We ran r²SCAN on neutral V_O in ilmenite ZnSnO₃ (O-rich growth conditions) and found that its defect formation energy is 4.13 eV.
We ran LDA on neutral Co_Si in TiCoSi (space group P4/nmm) (24-atom supercell, elemental reference states) (remark: doubtful: it includes the strain energy of another functional's geometry) and found that its defect formation energy is 2.35 eV.
When neutral V_As (next to 4 In) in ordered In₀.₆₂₅Ga₀.₃₇₅As (space group P3m1) (32-atom supercell, elemental reference states) is calculated with SevenNet-l3i5+D3(BJ) (machine-learned potential), the defect formation energy is 1.61 eV.
We ran HSE06 on a neutral O interstitial in Ga5N4As (space group R3m) (30-atom cell, from the pure elements) (remark: doubtful: it includes the strain energy of another functional's geometry) and found that its defect formation energy is -1.24 eV.
We ran r²SCAN on neutral Tl_Cl (site 1 of 2) in AgCuTl₂Cl₆ (space group I4/mmm) (30-atom supercell, elemental reference states) (remark: doubtful: the cell's symmetry or starting geometry may have kept it from a lower structure) and found that its defect formation energy is 0.16 eV.
We ran HSE06 on neutral V_As (next to 4 In) in In₃GaPAs₃ (space group P1) (32-atom supercell, elemental reference states) (remark: doubtful: it includes the strain energy of another functional's geometry) and found that its defect formation energy is 2.87 eV.
We ran HSE06 on a neutral Co-on-Ti antisite (site 1 of 3) in Ti5Co6Ni (space group C2/m) (24-atom cell, from the pure elements) (remark: doubtful: it includes the strain energy of another functional's geometry) and found that its defect formation energy is -5.83 eV.
We ran r²SCAN+SOC on a neutral Ba interstitial in Ba5Ge2Bi (space group I4/mcm) (32-atom cell, from the pure elements) (remark: doubtful: it includes the strain energy of another functional's geometry) and found that its defect formation energy is 1.88 eV.